Computed values

When nickel-iron-silicon-boron glass (36 at.% Ni, 33 at.% Fe, 17 at.% Si and 14 at.% B) is calculated with DFT-r2SCAN (remark: a learned potential made the glass), the harmonic heat capacity (100 K) is 0.243 J/(g K), the harmonic heat capacity (150 K) is 0.345 J/(g K), the harmonic heat capacity (200 K) is 0.407 J/(g K), the harmonic heat capacity (250 K) is 0.445 J/(g K), the harmonic heat capacity (300 K) is 0.471 J/(g K) and the harmonic heat capacity (400 K) is 0.499 J/(g K).
When amorphous Hf67Si14Ba13Al6 oxide is calculated with r²SCAN+rVV10 (remark: a learned potential made the glass), the harmonic heat capacity (100 K) is 0.133 J/(g K), the harmonic heat capacity (150 K) is 0.192 J/(g K), the harmonic heat capacity (200 K) is 0.240 J/(g K), the harmonic heat capacity (250 K) is 0.276 J/(g K), the harmonic heat capacity (300 K) is 0.303 J/(g K) and the harmonic heat capacity (400 K) is 0.339 J/(g K).